Computed values

Within r2SCANh, LiNbN2 in No. 11 is found to have a net moment of 0.00 μB per formula unit. BaPbRu2O6 in No. 121 was studied in GGA-PBEsol (remark: another spin order may be lower), where its net moment equals 3.62 μB per formula unit. Within r²SCAN, K3LiOs2O9 in P63/mmc is found to have a net moment of 2.00 μB per formula unit. Within GGA-PBEsol, phase II of silver hexacyanocobaltate is found to have a net moment of 0.00 μB per formula unit. Within r²SCAN, HoCo4Ni in No. 187 (remark: 4f moments left out) is found to have a net moment of 6.75 μB per formula unit. Within r²SCAN, La2YO4 in R-3m is found to have a net moment of 0.00 μB per formula unit. Fe9Ga2Al in No. 139 was studied in vdW-DF-cx (remark: another spin order may be lower), where its net moment equals 18.71 μB per formula unit. Within rev-vdW-DF2, InSiTe3 in No. 162 is found to have a net moment of 0.00 μB per formula unit. Cd2Zn2PSe2Br in No. 7 was studied in r2SCAN+rVV10, where its net moment equals 0.00 μB per formula unit. MoCrAl2B2 in No. 38 was studied in r²SCAN, where its net moment equals 0.00 μB per formula unit. NbMn8Fe3 in No. 156 was studied in N12 (remark: another spin order may be lower), where its net moment equals 2.94 μB per formula unit. BaGaH5 in No. 155 was studied in r²SCAN, where its net moment equals 0.00 μB per formula unit.